Computed values

r2SCAN with HSE06 band edges gives N(O) in brownmillerite-type Ca2Al2O5 (8c position, (x, y, z) = (0.14, 0.06, 0.48)) (remark: further charges may be stable) a zero-phonon line (ZPL) for electron capture at q = 0 of 3.28 eV, a dFC (electron capture, initial charge state 0) of 1.25 eV, a mean phonon energy ħω for electron capture at q = 0 of 69 meV, a HR factor S, lower limit (e⁻ capture, charge state 0) of 18.2 and a vertical emission energy for radiative electron capture by the 0 state of 2.02 eV.

r2SCAN with HSE06 band edges gives Nb on U's site in Ba2CaUO6 [C2/m] a zero-phonon line (ZPL) for electron capture at q = 0 of 3.07 eV, a dFC (electron capture, initial charge state 0) of 1.05 eV, a mean phonon energy ħω for electron capture at q = 0 of 45 meV, a HR factor S, lower limit (e⁻ capture, charge state 0) of 23.3, a classical barrier for nonradiative electron capture in the 0 charge state of 0.97 eV and a vertical emission energy for radiative electron capture by the 0 state of 2.02 eV.

r2SCAN with HSE06 band edges gives N(O) in cuspidine (Ca4Si2O7F2) (at (0.44, 0.23, 0.62) on a 4e lattice site) (remark: further charges may be stable) a zero-phonon line (ZPL) for electron capture at q = 0 of 3.88 eV, a dFC (electron capture, initial charge state 0) of 1.40 eV, a mean phonon energy ħω for electron capture at q = 0 of 77 meV, a HR factor S, lower limit (e⁻ capture, charge state 0) of 18.2 and a vertical emission energy for radiative electron capture by the 0 state of 2.48 eV.

r2SCAN with HSE06 band edges predicts that V(Te) in Ag2 O3 Te1 [P21/c] (remark: further charges may be stable) has a zero-phonon transition energy for hole capture by the q = -3 defect of 1.69 eV, a reorganisation energy λ for hole capture by a centre of charge -3 of 0.29 eV and a PL peak position for radiative hole capture by the -3 charge state of 1.40 eV.

r2SCAN with HSE06 band edges predicts that B vacancy in Tb3WO6(BO3) [P63] (remark: further charges may be stable) has a zero-phonon transition energy for hole capture by the q = 0 defect of 2.61 eV.

r2SCAN with HSE06 band edges gives H(i) in Cd1 O6 Rb2 Se2 [R-3m] (remark: further charges may be stable) a zero-phonon transition energy for hole capture by the q = -1 defect of 3.33 eV, a reorganisation energy λ for hole capture by a centre of charge -1 of 0.99 eV, an average vibrational quantum for hole capture by a center of charge -1 of 64 meV, a ΔEb (classical, nonradiative hole capture, q = -1) of 1.38 eV, a PL peak position for radiative hole capture by the -1 charge state of 2.34 eV and a 300 K emission peak width (FWHM) for capture of a VBM hole by the -1 charge state of 0.65 eV.

r2SCAN with HSE06 band edges gives Ti(Bi) in monoclinic Bi4Ti3O12 (2a site at (0.45, 0.25, 0.74)) a zero-phonon transition energy for hole capture by the q = 0 defect of 2.95 eV, a reorganisation energy λ for hole capture by a centre of charge 0 of 0.84 eV, an average vibrational quantum for hole capture by a center of charge 0 of 66 meV, a Huang–Rhys factor (lower bound) for hole capture in the 0 charge state of 12.7 and a PL peak position for radiative hole capture by the 0 charge state of 2.10 eV.

r2SCAN with HSE06 band edges gives H(i) in O6 Pb2 Ti1 Zr1 [P4mm] a zero-phonon transition energy for hole capture by the q = 0 defect of 2.85 eV, a reorganisation energy λ for hole capture by a centre of charge 0 of 0.80 eV, an average vibrational quantum for hole capture by a center of charge 0 of 83 meV, a Huang–Rhys factor (lower bound) for hole capture in the 0 charge state of 9.6, a ΔEb (classical, nonradiative hole capture, q = 0) of 1.32 eV and a PL peak position for radiative hole capture by the 0 charge state of 2.05 eV.